MEAM (force field) gives VPd7 (I4/mmm) a volume of the conventional unit cell of 233.5 Å³ and a number of formula units Z of 2.
LDA predicts that CuCoS2 (P21/m) has a unit cell volume (8 atoms) of 121.2 Å³.
PET-MAD-S 1.6 (machine-learned potential) predicts that MgBeSe2 (R-3m) has a cell volume (hexagonal axes, Z = 3) of 212.5 Å³.
HSE06 predicts that CsNaZnS2 (C2/c) has a volume of the conventional unit cell (Z = 4) of 534.2 Å³ and a volume per atom of 26.71 Å³.